Simulation summary

triclinic NpI₅ [No. 2], 237Np nuclear gamma resonance (NGR) spectrum / r2SCAN+rVV10 / isomer shift against NpAl2 (Np): 2 mm/s
monoclinic Np₂ThCs₃Se₆ [No. 12], 237Np nuclear gamma resonance (NGR) spectrum / r2SCAN+rVV10 / isomer shift against NpAl2 (Np): 25 mm/s
tetragonal Np₂BaRb₂S₇ [No. 139], 237Np nuclear gamma resonance (NGR) spectrum / r2SCAN+rVV10 / isomer shift against NpAl2 (Np): -22 mm/s